{"formula": "copper zinc tin sulfide", "sg": "P-42c", "case": "mobile holes (h⁺)", "xc": "HSE06 with spin–orbit coupling", "highest power factor over relaxation time (300 K) [×10¹⁰ W/(m K² s)]": 17, "highest power factor over relaxation time (600 K) [×10¹⁰ W/(m K² s)]": 41, "highest power factor over relaxation time (900 K) [×10¹⁰ W/(m K² s)]": 62}
{"formula": "Mn2SnP3O12", "sg": "R-3c", "xc": "r2SCAN+U", "plasma frequency [eV]": 0.77, "rms Fermi velocity [×10⁵ m/s]": 1.46, "resistivity times mean free path [×10⁻¹⁶ Ω m²]": 127, "lowest plasma frequency [eV]": 0.66, "highest plasma frequency [eV]": 0.83, "resistivity times mean free path along best axis [×10⁻¹⁶ Ω m²]": 113}